Calculated properties

| compound | space group | theory | result |
|---|---|---|---|
| Br2 F2 U1 | #12 | r²SCAN+rVV10 shifted to the HSE06 gap | refractive index at 589 nm (along b) 1.68; refractive index at 589 nm (at 43° from a) 1.75; refractive index at 589 nm (at 43° from c) 2.03 |
| CaNiPt3O8 | R-3m | r²SCAN+U shifted to the HSE06 gap | refractive index at 589 nm (across c) 2.38; refractive index at 589 nm (along c) 2.03 |
| PbN2I2 | C2/m | r²SCAN+rVV10 shifted to the HSE06 gap | refractive index at 589 nm (along c) 2.22; refractive index at 589 nm (along b) 2.32; refractive index at 589 nm (perpendicular to the bc plane) 2.35 |
| CeB2O4Cl | P-1 | r²SCAN+U shifted to the HSE06 gap | refractive index at 589 nm (at 11° from c) 1.71; refractive index at 589 nm (at 45° from b) 1.74; refractive index at 589 nm (at 27° from a) 1.75 |
| Ca3 Ce2 P6 Zr1 | #12 | r²SCAN shifted to the HSE06 gap | refractive index at 589 nm (at 28° from a) 3.74; refractive index at 589 nm (along b) 4.00; refractive index at 589 nm (at 47° from c) 3.25 |
| Ag1 Br6 K2 Rh1 | #164 | r²SCAN+rVV10 shifted to the HSE06 gap | refractive index at 589 nm (across c) 2.12; refractive index at 589 nm (along c) 2.09 |
| Ba1 Ni1 S4 Sc2 | #63 | r²SCAN shifted to the HSE06 gap | refractive index at 589 nm (along a) 3.60; refractive index at 589 nm (along b) 2.96; refractive index at 589 nm (along c) 4.67 |
| Pd3 Se8 Ta2 | #55 | r²SCAN shifted to the HSE06 gap | refractive index at 589 nm (along a) 4.05; refractive index at 589 nm (along b) 3.48; refractive index at 589 nm (along c) 4.33 |
| C16H20Cl2CuN4O10 | #2 | r²SCAN+rVV10 shifted to the HSE06 gap | refractive index at 589 nm (at 42° from c) 1.59; refractive index at 589 nm (at 32° from a) 1.75; refractive index at 589 nm (at 33° from b) 1.80 |
| C13H10ClI2N | #15 | r²SCAN+rVV10 shifted to the HSE06 gap | refractive index at 589 nm (at 20° from a) 2.02; refractive index at 589 nm (along b) 2.04; refractive index at 589 nm (at 12° from c) 3.31 |
| Cs1 Sc1 Se1 Te1 | #160 | r²SCAN+rVV10 shifted to the HSE06 gap | refractive index at 589 nm (across c) 3.29; refractive index at 589 nm (along c) 2.71 |
| Na2 Pa1 S4 Sr1 | #119 | r²SCAN+rVV10 shifted to the HSE06 gap | refractive index at 589 nm (across c) 2.22; refractive index at 589 nm (along c) 2.29 |